First-principles data

SrN2 (space group I4/mmm); PET-OMAD-S (machine-learned potential); volume of the conventional unit cell 88.33 Å³; number of formula units Z 2
monoclinic Li5NpS6 (space group C2/m); r²SCAN; unit cell volume (Z = 2) 427.2 Å³
tetragonal As2GaNi7 (space group I4/mmm); r²SCAN; unit cell volume (20 atoms) 246.4 Å³
orthorhombic AuCa2Sb (space group Amm2); r2SCAN+rVV10; unit cell volume 218.0 Å³; number of atoms in the cell 8
monoclinic pentavanadium octasulfide (V5S8) (space group C2/m); r²SCAN; cell volume 455.4 Å³; number of formula units Z 2; volume per atom 17.51 Å³
tetragonal Ge2O6Sn (space group P4_2/mnm); r²SCAN; unit cell volume (18 atoms) 183.4 Å³
β-magnesium molybdate (space group C2/m); r²SCAN; unit cell volume (48 atoms) 642.2 Å³
orthorhombic CoHfSi4 (space group Amm2); GGA-PBE; cell volume V (Z = 2) 170.3 Å³
Cs2LiRuBr6 (space group P-3m1); r2SCAN+rVV10; unit-cell volume 302.5 Å³; number of atoms in the cell 10; volume per atom 30.25 Å³
tetragonal AuO32Zr15 (space group I-42m); r²SCAN; volume of the conventional unit cell 1088 Å³; number of atoms in the cell 96; volume per atom 11.33 Å³
SnTe (space group R3m); PET-OMAD-S (machine-learned potential); unit cell volume (hexagonal axes) 185.8 Å³; number of atoms in the cell 6; volume per atom 30.96 Å³
monoclinic Ga2LaN12Sc8Y (space group C2/m); GGA-PBEsol; volume of the conventional unit cell 571.0 Å³; number of atoms in the cell 48; volume per atom 11.90 Å³
tetragonal ordered Si0.5Ge0.5 (space group I-4m2); GGA-PBE; conventional cell volume (4 atoms) 68.93 Å³; volume per atom 17.23 Å³
RbBSe3 (space group P21/c); r²SCAN; cell volume V (Z = 4) 554.1 Å³; volume per atom 27.70 Å³
cubic lanthanum sesquicarbide (La2C3) (space group I-43d); r²SCAN; unit cell volume 689.6 Å³; number of atoms in the cell 40; volume per atom 17.24 Å³
trigonal SSeW (space group P-3m1); r2SCAN+D3(BJ); unit cell volume (6 atoms) 115.3 Å³
Lu2Sn2O7 (space group Fd-3m); MACE-MPA-0 (machine-learned potential); volume of the unit cell (Z = 8) 1103 Å³
tetragonal BLiSe4Si (space group I-4); SevenNet-l3i5 (machine-learned potential); unit cell volume 316.8 Å³; number of atoms in the cell 14; volume per atom 22.63 Å³
CdSnSe2 (space group P-6m2); LDA; unit cell volume (Z = 2) 253.1 Å³; volume per atom 31.64 Å³
SnTeSe (space group Pmn21); r²SCAN; volume of the unit cell (Z = 2) 191.4 Å³
orthorhombic GaTaV (space group Imma); GGA-PBEsol; unit-cell volume (12 atoms) 177.9 Å³; volume per atom 14.83 Å³
monoclinic AlP2RbSi7 (space group P2_1/m); HSE06; volume of the conventional unit cell 476.1 Å³; number of atoms in the cell 22
tetragonal pentaniobium trisilicide (Nb5Si3) (space group I4/mcm); r²SCAN; volume of the unit cell 515.4 Å³; number of formula units Z 4
tetragonal CFeO2Sr (space group P4/mmm); GGA-PBEsol; conventional cell volume (Z = 1) 57.51 Å³
CsCl-type RhSc; r2SCANh; unit cell volume (2 atoms) 32.90 Å³
Rb2Li2OBr2 (space group I4/mmm); r²SCAN; volume of the conventional unit cell 337.0 Å³; number of formula units Z 2; volume per atom 24.07 Å³
tetragonal Ir3Ru (space group I4/mmm); r²SCAN; volume of the unit cell 112.2 Å³; number of formula units Z 2
cubic STe3Zn4 (space group P-43m); GGA-PBEsol; unit-cell volume 210.2 Å³; number of formula units Z 1
As5P3 (space group P1); vdW-DF2; unit cell volume 208.6 Å³; number of atoms in the cell 8; volume per atom 26.08 Å³
rhombohedral AlGa2InS6 (space group R3); LDA; cell volume (hexagonal axes) 547.8 Å³; number of formula units Z 3; volume per atom 18.26 Å³
tetragonal Mn2O6V (space group P4_2/mnm); r2SCAN+U; unit cell volume (Z = 2) 171.0 Å³
SnGe13 (space group I-4m2); r²SCAN; unit cell volume (28 atoms) 662.6 Å³